Computed values

[r2SCAN] FrNb3O8 (space group Cmcm, orthorhombic): mean Bader basin volume (Fr) = 39.2 Å³, mean Bader basin volume (Nb) = 9.7 Å³, mean Bader basin volume (O) = 16.0 Å³
[r2SCAN] La2Pt4CuSb3 (space group P-4m2, tetragonal): mean Bader basin volume (La) = 22.4 Å³, mean Bader basin volume (Pt) = 23.9 Å³, mean Bader basin volume (Cu) = 14.4 Å³, mean Bader basin volume (Sb) = 20.9 Å³